PBEsol+DMFT predicts that the (111) facet of delta-elemental chromium (Cr) (5.5 Å thick film) has an electronic heat capacity coefficient of 4.068 mJ/(mol K²).
DFT-r2SCAN gives Co4CuAl5 [P4/mmm] an energy above the hull (EAH) of 5 meV per atom, a cohesive energy (E_coh) of 4.55 eV/atom, a D(E_F) of 0.24 per eV per atom, an unenhanced Sommerfeld coefficient γ of 5.7 mJ/(mol K²) and a crystal density of 6.17 g/cm3.
r²SCAN, harmonic gives Pd14AgSb [#139] an upper edge divided by lower edge of the lowest-frequency gap in the r2SCAN phonon spectrum (set to 1 without a gap) of 1, a r2SCAN ZPE of 25.4 meV per atom and a r2SCAN vibrational entropy at 298 K of 598 J/(mol K).
PBEsol+DMFT gives L12 TaCo3 [#221] (+0.75% equibiaxial strain in (001)) an electronic heat capacity coefficient of 11.724 mJ/(mol K²).
DFT-r2SCAN gives CuSn with 1 of 10 Sn atoms replaced by Sb a (V_compound − V_elements)/V_elements of -5.27 %, a formation energy relative to the pure elements of -0.0438 eV/atom and an energy above the convex hull of competing phases of 0.0028 eV/atom.
DFT-r2SCAN gives La3ZnAl3 [#12] an energy above the hull (EAH) of 41 meV per atom, a cohesive energy (E_coh) of 3.87 eV/atom, a D(E_F) of 0.60 per eV per atom, an unenhanced Sommerfeld coefficient γ of 9.94 mJ/(mol K²) and a crystal density of 4.99 g/cm3.
DFT-r2SCAN gives Ti4V2C3S3 [#15] an energy above the hull (EAH) of 36 meV per atom, a cohesive energy (E_coh) of 6.22 eV/atom, a D(E_F) of 0.40 per eV per atom, an unenhanced Sommerfeld coefficient γ of 11.2 mJ/(mol K²) and a crystal density of 4.88 g/cm3.
PBEsol+DMFT gives a (0001) film of Ti4In3 (about 12 Å thick ({0001} on the underlying hexagonal axes)) an electronic heat capacity coefficient of 31.122 mJ/(mol K²).
DFT-r2SCAN predicts that ordered ZnSn0.5Ge0.5P2 [#82] has an isochoric molar heat capacity at 50 K of 22.0 J/(mol K), an isochoric molar heat capacity at 100 K of 47.6 J/(mol K), an isochoric molar heat capacity at 200 K of 77.2 J/(mol K), an isochoric molar heat capacity at 298 K of 88.4 J/(mol K), an isochoric molar heat capacity at 600 K of 96.8 J/(mol K) and an isochoric molar heat capacity at 1000 K of 98.8 J/(mol K).
DFT-r2SCAN predicts that Zr2Pd2Zn3 [C2/m] has an energy above the hull (EAH) of 19 meV per atom, a cohesive energy (E_coh) of 3.97 eV/atom, a D(E_F) of 0.54 per eV per atom, an unenhanced Sommerfeld coefficient γ of 8.96 mJ/(mol K²) and a crystal density of 8.37 g/cm3.
r²SCAN, harmonic gives Ti(CO3)2 [P21/c] an upper edge divided by lower edge of the lowest-frequency gap in the r2SCAN phonon spectrum (set to 1 without a gap) of 1.25, a r2SCAN ZPE of 111.6 meV per atom and a r2SCAN vibrational entropy at 298 K of 141.3 J/(mol K).
r²SCAN+rVV10 gives Rb3Np3SnSe8 [P2/m] an energy above the hull (EAH) of 25 meV per atom, a cohesive energy (E_coh) of 4.33 eV/atom, a D(E_F) of 0.19 per eV per atom, an unenhanced Sommerfeld coefficient γ of 6.8 mJ/(mol K²), a crystal density of 5.76 g/cm3 and a heat of formation with spin-orbit effects included of -1.477 eV/atom.